According to DFT (r2SCAN), orthorhombic Gd2W2O9 (No. 63) has a magnitude of the Gd spin magnetic moment with spin-orbit coupling of 6.78 μ_B.
At the r2SCAN+rVV10 level, orthorhombic NpCl3 (No. 63) shows a magnitude of the Np spin magnetic moment with spin-orbit coupling of 3.57 μ_B.
According to r2SCAN+U+rVV10, cubic MnPa6Br15 (No. 229) has a magnitude of the Mn spin magnetic moment with spin-orbit coupling of 1.11 μ_B, a magnitude of the Pa spin magnetic moment with spin-orbit coupling of 0.84 μ_B and a total spin moment (SOC included) of 6.34 μB per formula unit.
At the r2SCAN+U level, orthorhombic CoSn2O5 (No. 63) shows a magnitude of the Co spin magnetic moment with spin-orbit coupling of 2.55 μ_B.
At the r2SCAN+rVV10 level, monoclinic Rb2Ag2NpS4 (No. 12) shows a magnitude of the Np spin magnetic moment with spin-orbit coupling of 2.81 μ_B.
At the r2SCAN+U level, RbLiPuCl5 (C2/c) shows a magnitude of the Pu spin magnetic moment with spin-orbit coupling of 4.56 μ_B and a total spin moment (SOC included) of 4.86 μB per formula unit.
According to r2SCAN+rVV10, monoclinic Ba3NiAu (No. 12) has a magnitude of the Ni spin magnetic moment with spin-orbit coupling of 0.27 μ_B.
According to DFT (r2SCAN), Cs2AcF6 (P-62m) has a magnitude of the F spin magnetic moment with spin-orbit coupling of 0.15 μ_B and a total spin moment (SOC included) of 0.97 μB per formula unit.
According to r2SCAN+rVV10, Co2TiTe3 (P21/m) has a magnitude of the Ti spin magnetic moment with spin-orbit coupling of 0.21 μ_B.
At the DFT (r2SCAN) level, Ce2PtSi2 (C2/m) shows a magnitude of the Ce spin magnetic moment with spin-orbit coupling of 0.92 μ_B and a total spin moment (SOC included) of 2.13 μB per formula unit.
According to r2SCAN+rVV10, trigonal EuRe2O8 (No. 164) has a magnitude of the Eu spin magnetic moment with spin-orbit coupling of 6.50 μ_B and a total spin moment (SOC included) of 6.97 μB per formula unit.
According to r2SCAN+U, rhombohedral Na2InPuI6 (No. 146) has a magnitude of the Pu spin magnetic moment with spin-orbit coupling of 4.77 μ_B and a total spin moment (SOC included) of 4.86 μB per formula unit.